Computed values

[HSE06+D3] orthorhombic BSe (#42): calculated lowest direct bandgap = 4.098 eV
[r2SCAN with HSE06 band edges] 2H-BaNiO3 (P63/mmc), Ba vacancy, in the growth that favours it most: energy of formation for net charge +2 with the electron chemical potential at the VBM = 3.82 eV, energy of formation for net charge 0 with the electron chemical potential at the VBM = 5.43 eV, energy of formation for net charge -2 with the electron chemical potential at the VBM = 6.77 eV
[r2SCAN+rVV10] triclinic C26H20Eu2N4O18 (#2): energy above the hull (EAH) = 280 meV/atom, E_coh = 5.23 eV per atom, mass density = 2.31 g/cc
[PBEsol+D3(BJ)] monoclinic C2H2N6O4 (#14), P = 4 GPa (remark: doubtful): conduction-band effective mass = 5.42 m₀
[HSE06] MgTaOsAl (F-43m): calculated VBM–CBM gap = 1.06 eV
[r2SCAN] orthorhombic CdLiPO4 (#33): ΔE(VB1–VB2) = 0.00 eV
[r2SCAN with HSE06 band edges] Cr3Si/GaAs(110) contact (remark: this method failed a lab check: a barrier's change between two contacts on one III–V crystal; this method failed a lab check: a barrier's change between two nitrides or other such compounds on Si or Ge): φ_Bn = 0.52 eV, φ_Bp = 0.71 eV
[r2SCAN+U] TiLiSi2O6 clinopyroxene (#15): percentage change in lattice constant a for a volume change of 1% = 0.44, axial strain ε_b (%) at a volume strain of 1% = 0.34, % change in c per 1% change in cell volume = 0.31